DFT results

## MnPt6Ge [P4/mmm]
r2SCAN meta-GGA results
electrons per atom (filled shells, Ge 4p): 2.6
band centre from the Fermi level (filled shells, Ge 4p): -5.28 eV

## BaSiF<sub>6</sub> [R-3m]
HSE06 hybrid DFT results
theoretical least direct gap: 10.30 eV

## BaTeO3 [P41]
r2SCAN meta-GGA results
net moment: 0.00 μB per atom

## Sn<sub>6</sub>NiCa<sub>2</sub> [Amm2]
r2SCAN meta-GGA results
resistivity times mean free path along worst axis: 65.4 ×10⁻¹⁶ Ω m²